| Formula | Space group | Theory | Result |
|---|---|---|---|
| TiCuZnAl | Pmmm | GGA-PBEsol | unit cell volume (4 atoms) 56.09 Å³ |
| Mg<sub>3</sub>CdZn<sub>2</sub>Se<sub>6</sub> | P3m1 | GGA-PBEsol | volume of the conventional unit cell (Z = 1) 308.5 Å³ |
| Mg<sub>3</sub>Rh<sub>2</sub>Hg | P4/mmm | r²SCAN | unit cell volume 98.10 Å³; number of formula units Z 1; volume per atom 16.35 Å³ |
| HgCdSTe | P3m1 | GGA-PBEsol | volume of the unit cell (4 atoms) 118.2 Å³; volume per atom 29.56 Å³ |
| CaInAlF6 | P312 | HISS | conventional cell volume 156.5 Å³; number of atoms in the cell 9 |
| Hf<sub>2</sub>ZrS<sub>4</sub>Se<sub>2</sub> | Cm | LDA | unit cell volume (Z = 2) 390.5 Å³; volume per atom 21.69 Å³ |
| Bi<sub>2</sub>Te<sub>2</sub>Se | P2<sub>1</sub>/m | PET-OMat-S (machine-learned potential) | unit cell volume (10 atoms) 342.2 Å³ |
| zincblende gallium(III) phosphide | F-43m | GFN1-xTB (tight binding) | volume of the conventional unit cell (Z = 4) 180.3 Å³ |
| Cd<sub>5</sub>SeTe<sub>4</sub> | I4/mmm | r²SCAN | conventional cell volume 546.0 Å³; number of formula units Z 2 |
| BaLa<sub>2</sub>O<sub>4</sub> | Fd-3m | PET-OMat-S (machine-learned potential) | unit cell volume (56 atoms) 1172 Å³; volume per atom 20.92 Å³ |
| Ta<sub>2</sub>Nb<sub>2</sub>VMoN<sub>6</sub> | P-6 | r²SCAN | volume of the conventional unit cell 131.9 Å³; number of atoms in the cell 12; volume per atom 10.99 Å³ |
| Mg3AlB8 | P6/mmm | r2SCAN+rVV10 | unit-cell volume 110.0 Å³; number of atoms in the cell 12; volume per atom 9.164 Å³ |
| HfGeSi2O8 | C2 | r²SCAN | cell volume V (24 atoms) 395.3 Å³ |
| RbO2Cl | Cmcm | r²SCAN | unit cell volume 320.5 Å³; number of formula units Z 4 |
| Al3CuS3Te2 | P-62m | LDA | volume of the unit cell 241.2 Å³; number of formula units Z 1 |
| Mo<sub>2</sub>N (dimolybdenum nitride) | P-31m | SCAN+rVV10 | volume of the unit cell 108.9 Å³; number of formula units Z 3 |
| HfReSi | P-62m | TPSS | conventional cell volume (9 atoms) 140.4 Å³; volume per atom 15.60 Å³ |
| SnF<sub>2</sub> (tin(II) fluoride) | C2/m | rVV10 | unit cell volume 289.7 Å³; number of atoms in the cell 18; volume per atom 16.10 Å³ |
| C<sub>24</sub>H<sub>23</sub>BrO<sub>3</sub> | P1 | r2SCAN+rVV10 | unit cell volume (Z = 1) 485.5 Å³ |
| Pb<sub>8</sub>SSe<sub>4</sub>Te<sub>3</sub> | P3m1 | PET-OMat-S (machine-learned potential) | unit cell volume 629.6 Å³; number of atoms in the cell 16 |
| CrPtSb | F-43m | r²SCAN | unit-cell volume 239.5 Å³; number of formula units Z 4 |
| CrIn<sub>2</sub>SbO<sub>8</sub> | Cmmm | HSE06 | unit cell volume 277.4 Å³; number of atoms in the cell 24 |
| ZrSi<sub>5</sub>N<sub>8</sub> | I-4 | GGA-PBE | unit cell volume 300.4 Å³; number of atoms in the cell 28 |
| LiNi<sub>6</sub>P<sub>4</sub> | P-6m2 | SevenNet-0 (machine-learned potential) | volume of the unit cell (Z = 1) 130.1 Å³; volume per atom 11.83 Å³ |
| GdLuNi<sub>4</sub>Al<sub>10</sub> | C2/m | GGA-PBEsol | unit cell volume 509.2 Å³; number of formula units Z 2 |
| RaBaZnN<sub>2</sub> | C2/m | r2SCAN+rVV10 | volume of the unit cell (Z = 4) 392.6 Å³ |
| CsBa<sub>2</sub>SnS<sub>4</sub>Cl | I4/mcm | r2SCAN+rVV10 | cell volume (36 atoms) 1078 Å³ |
| ZnTa<sub>2</sub>O<sub>6</sub> (zinc tantalate) | P-3 | r²SCAN | unit-cell volume (9 atoms) 104.1 Å³ |
| Pt<sub>3</sub>Cu<sub>4</sub> | R3m | r²SCAN | cell volume V (hexagonal axes, Z = 3) 280.9 Å³ |
| Ag<sub>2</sub>HgZrSTe<sub>3</sub> | Cm | r²SCAN | conventional cell volume 501.8 Å³; number of atoms in the cell 16 |
| GaAsO<sub>3</sub> | Pcca | r²SCAN | volume of the unit cell 253.0 Å³; number of formula units Z 4 |
| MgYCu<sub>4</sub> | F-43m | LDA | unit cell volume (24 atoms) 347.4 Å³; volume per atom 14.47 Å³ |